First-principles data

According to B3LYP, BiSb3SeTe5 (Pm) (remark: doubtful: it includes the strain energy of another functional's geometry) has a mixing energy relative to Sb4SeTe5 and Bi4SeTe5 in the P2/m structure of 2.018 meV per atom.